DFT results

formula & space group & functional & remark & result \\
\hline
CsNaZnS2 & I-4m2 & DFT-PBEsol & - & unit cell volume 248.2 Å³; number of formula units Z 2; volume per atom 24.82 Å³ \\
Cr3Mn3Zn2C2 & P-4m2 & DFT-PBEsol & doubtful & unit cell volume (10 atoms) 111.4 Å³ \\
PbZnTe2 & I4/mcm & DFT-PBEsol & - & unit cell volume 435.0 Å³; number of atoms in the cell 16 \\
HfWZr2C4 & Pmmm & PET-OMat-S (machine-learned potential) & - & unit cell volume (8 atoms) 96.98 Å³ \\
NpN$_2$ & Fm$\bar{3}$m, #225 & PET-OMat-S (machine-learned potential) & - & unit cell volume 142.8 Å³; number of formula units Z 4 \\
NaAg(CO3)2 & I4/mmm & DFT-r2SCAN & - & unit cell volume (40 atoms) 807.2 Å³ \\
W$_2$MoO$_9$ & Cmmm, #65 & PET-MAD-S 1.6 (machine-learned potential) & - & unit cell volume 357.6 Å³; number of atoms in the cell 24 \\
MoI$_2$ & Cmce, #64 & AM05 & it relaxed far from the starting structure & unit cell volume (Z = 24) 2906 Å³ \\
MnFe$_2$Al & Fm$\bar{3}$m, #225 & PET-OMat-S (machine-learned potential) & not the ground state & unit cell volume 183.5 Å³; number of formula units Z 4 \\
scheelite-type LiYMo$_2$O$_8$ & I$\bar{4}$, #82 & DFT-r2SCAN & - & unit cell volume (Z = 2) 291.6 Å³; volume per atom 12.15 Å³ \\
ordered Nb$_{0.5}$Ta$_{0.5}$ & Cmmm, #65 & DFT-PBEsol & - & unit cell volume 70.39 Å³; number of atoms in the cell 4 \\
Ra2LaTaO6 & I4/m & DFT-r2SCAN & - & unit cell volume (20 atoms) 335.0 Å³ \\
rock-salt KBr & - & SCAN & - & unit cell volume 283.3 Å³; number of formula units Z 4 \\
SnSi$_5$Ge$_6$ & Cm, #8 & MACE-MPA-0 (machine-learned potential) & - & unit cell volume (Z = 2) 546.3 Å³ \\
(S$_4$)(AsF$_6$)$_2$ & P$\bar{1}$, #2 & r²SCAN+D4 & - & unit cell volume (18 atoms) 262.3 Å³ \\
Ca$_3$InGa & Cmcm, #63 & r²SCAN+D4 & - & unit cell volume (20 atoms) 587.2 Å³ \\
Cd3HgTe4 & Pmm2 & DFT (LDA) & - & unit cell volume (8 atoms) 261.8 Å³ \\
In$_2$Ga$_6$Te$_3$Se$_5$ & P3m1, #156 & r²SCAN+D3(BJ) & - & unit cell volume 447.4 Å³; number of formula units Z 1 \\
A15 Mo$_3$Si & Pm$\bar{3}$n, #223 & DFT-r2SCAN & - & unit cell volume (8 atoms) 116.6 Å³ \\
Nb$_2$S$_2$SeTe & P3m1, #156 & PBE+D3(BJ) & - & unit cell volume 124.7 Å³; number of formula units Z 1 \\
ordered AlAs$_{0.4}$Sb$_{0.6}$ & Imm2, #44 & DFT-PBEsol & - & unit cell volume (20 atoms) 529.5 Å³ \\
WReS4 & Pmmn & r²SCAN+rVV10 & - & unit cell volume 215.0 Å³; number of formula units Z 2; volume per atom 17.92 Å³ \\
Ni$_3$AuSn$_2$Sb & P1, #1 & PET-OMat-S (machine-learned potential) & - & unit cell volume 123.7 Å³; number of formula units Z 1; volume per atom 17.68 Å³ \\
MgFeAs & P4/nmm & DFT-PBEsol & - & unit cell volume (Z = 2) 89.94 Å³ \\